- Ta2VSiC4 (No. 156): r2SCAN crystal density 8.094 g/cm^3, nearest-neighbor distance averaged over all atoms 1.966 Å, a-axis lattice constant 3.259 Å, lattice constant c 10.91 Å, ⟨dNN⟩ (V site, 4-fold coordination) 1.977 Å
- Imma BaAg2(011) on C2/m NiPS3(001): r2SCAN+rVV10 minimum interfacial distance 3.14 Å, interfacial dipole energy -2.47 eV